First-principles data

Within r²SCAN+D3(BJ), trigonal V2Sn3Se10 (#164) (under an applied pressure of 2 GPa) is found to have an average volume per atom of 23 Å3/atom.